Computed values

Compound, Symmetry, System, Functional, Remark, Result
GaAlS3, Pnma, -, r2SCAN+rVV10, -, D_calc 3.12 g/cm^3; formation energy ΔE_cp relative to the most competing phases -3 meV/atom; E_coh 4.24 eV per atom
La2Ni4Al3, Cmce, -, DFT (r2SCAN), -, intraband plasma frequency 2.52 eV; rms band velocity at the Fermi level 2.38 ×10⁵ m/s; interconnect figure of merit ρλ 20.3 ×10⁻¹⁶ Ω m²; minimum plasma energy ħω_p 2.05 eV; largest intraband plasma frequency 2.77 eV; resistivity–mean free path product along the best axis 16.8 ×10⁻¹⁶ Ω m²
Zr5Al3C, P6_3/mcm, -, "r2SCAN, from the optical spectrum", -, free-carrier plasma frequency ω_p 3.45 eV
Zn5Cd3Hg2Se2Te8, Pm, -, PET-OMat-S (machine-learned potential), -, S-wave velocity of the polycrystalline material 1.705 km s⁻¹; Θ_D (elastic) 179.4 K
ZrSnO4, I-4m2, -, GW (G0W0@r2SCAN), -, calculated band gap E_g 5.41 eV
La3InGe, Fmmm, -, r2SCAN+D3(BJ)-ATM, doubtful: it includes the strain energy of another functional's geometry, ΔE_f -0.71 eV per atom
YP5, P21/m, "O on P's site, site 4f at 0.29 0.53 0.4", r2SCAN with HSE06 band edges, -, unpaired electron number in the q = +1 state 0.00; unpaired electron number in the q = 0 state 1
Ti2WIn, P4/mmm, -, AM05, -, lowest zone-centre optic mode frequency (negative when imaginary) 123.4 1/cm